Calculated properties

Task: estimate the r2SCAN+rVV10 result for glassy Si0.6Al0.4O1.668N0.088 (remark: a learned potential made the glass).
Answer: k_min(300 K) in the Cahill-Pohl model 1.2 W/m-K, Cahill-Pohl lower limit to the thermal conductivity at high T 1.4 W/m-K, compressional wave velocity 6.53 km/s and S-wave velocity 3.78 km/s

Task: estimate the r2SCAN+U+rVV10 result for trigonal CsNpVCl6 [P312, No. 149].
Answer: nearest-neighbour V–Cl distance 2.51 Å, nearest-neighbour Np–Cl distance 2.74 Å and nearest-neighbour Cs–Cl distance 3.43 Å

Q: What does r2SCAN+rVV10 give for triclinic C16H20Cl2FeMnN6O2 [P-1, No. 2]?
A: The elastic modulus c45 is -2.4 GPa, the elastic modulus c46 is 2.7 GPa and the elastic modulus c56 is -0.2 GPa.

Task: estimate the DFT (r2SCAN) result for triclinic CdHg5S2Se4 [P1, No. 1] (-0.5% (001) biaxial strain).
Answer: longest Se bond length in the first coordination shell 2.677 Å and strain along the (001) plane normal 0.537 %